triclinic La5LiSi4ON10 (P1) was studied in r2SCAN with the gap of HSE06, with independent particles, where its film's extinction coefficient k at 193 nm equals 1.22 and its film's refractive index n at 193 nm equals 2.46.
Within r2SCAN+rVV10, with independent particles, orthorhombic In3Sb2Te (Immm) is found to have a film's extinction coefficient k at 193 nm of 2.03 and a film's refractive index n at 193 nm of 1.06.
Within r2SCAN, with independent particles, Ho3Ag4Sn4 (Immm) is found to have a film's extinction coefficient k at 193 nm of 1.90 and a film's refractive index n at 193 nm of 1.11.
Within r2SCAN, with independent particles, tetragonal V8O (P42/mnm) is found to have a film's extinction coefficient k at 193 nm of 2.37 and a film's refractive index n at 193 nm of 0.82.